r2SCAN with HSE06 band edges predicts that Al_Hf in Hf3O3N2 in #63 (4c lattice site at (0, 0.19, 0.25) in reduced coordinates) (remark: further charges may be stable) has a transition level above valence band (0/-1) of 0.66 eV and a transition level below conduction band (0/-1) of 3.91 eV.

HSE06 with spin–orbit coupling predicts that ordered Cd0.5Zn0.5Te in #122 has a undoped Seebeck coefficient (a, 900 K) of -560 μV/K and a undoped Seebeck coefficient (c, 900 K) of -553 μV/K.